Calculated properties

When cubic ZrRuIrGa (No. 216) is calculated with GW (G0W0 from HSE06), the quasiparticle weight at valence top is 0.77 and the quasiparticle weight at conduction bottom is 0.73.

When Ba2Cu3VS6 (C2/c) is calculated with GW (G0W0 from r²SCAN), the quasiparticle weight at valence top is 0.69 and the quasiparticle weight at conduction bottom is 0.66.

We ran GW (G0W0 from r²SCAN) on orthorhombic AgGaTeSe (No. 24) and found that its quasiparticle weight at valence top is 0.76 and its quasiparticle weight at conduction bottom is 0.78.

When cubic Y2Ni2O7 (No. 227) is calculated with GW (G0W0 from r²SCAN), the quasiparticle weight at valence top is 0.66 and the quasiparticle weight at conduction bottom is 0.66.